First-principles data

Al2GeTe (I-42d); HSE06; calculated minimum direct band gap: 1.63 eV
C13H13NO6 (P-1); HSE06; calculated minimum direct band gap: 3.03 eV; bandgap calculated with spin–orbit coupling (SOC): 2.96 eV
cubic Sr3BiBr3 (I4_132); HSE06; calculated minimum direct band gap: 2.10 eV; bandgap calculated with spin–orbit coupling (SOC): 1.72 eV
tetragonal Na2FeF6 (I4/mmm); r2SCAN+U; calculated minimum direct band gap: 0.29 eV
orthorhombic Sr2CdAs2 (Cmc2_1); HSE06; calculated minimum direct band gap: 1.19 eV; volumetric mass density: 5.00 g/cm^3; formation energy with respect to competing phases: -72 meV atom⁻¹
monoclinic TlBSe2S (Cc); HSE06; calculated minimum direct band gap: 2.37 eV; bandgap calculated with spin–orbit coupling (SOC): 1.64 eV; calculated direct gap E_g,dir with spin-orbit coupling included: 2.25 eV
orthorhombic RbMgPdF6 (Imma); HSE06; calculated minimum direct band gap: 2.94 eV
rhombohedral SiAsTe3 (R-3); HSE06; calculated minimum direct band gap: 1.98 eV; volumetric mass density: 4.59 g/cm^3; formation energy with respect to competing phases: 19 meV atom⁻¹